DFT results

BaF$_6$Ge in R$\bar{3}$m
functional: r²SCAN
percentage lattice strain Δa/a at 1% volume dilatation: 0.35
% change in c per 1% change in cell volume: 0.31

wolframite-type InO$_4$Ta
functional: r²SCAN
percentage lattice strain Δa/a at 1% volume dilatation: 0.28
percent change in lattice parameter b per 1% change in volume: 0.41
% change in c per 1% change in cell volume: 0.31

Ga$_2$NiO$_4$ in P4$_1$22
functional: r2SCAN+U
percentage lattice strain Δa/a at 1% volume dilatation: 0.33
% change in c per 1% change in cell volume: 0.33

Ba2IrO4 in I4/mmm
functional: r²SCAN
percentage lattice strain Δa/a at 1% volume dilatation: 0.28
% change in c per 1% change in cell volume: 0.44